Within PBEsol, ScAu4Zn (space group P-1) is found to have a unit cell volume (Z = 1) of 101.8 Å³.

DyFe4B (space group P6/mmm) was studied in r²SCAN, where its volume of the unit cell equals 156.4 Å³ and its number of formula units Z equals 2.

Within r²SCAN+rVV10, CuGeAsTe (space group P2/m) is found to have a conventional cell volume (Z = 6) of 571.9 Å³.

Within HSE06+D3, Cu3TaTe2Se2 (space group P3m1) is found to have a unit cell volume (8 atoms) of 158.6 Å³ and a volume per atom of 19.83 Å³.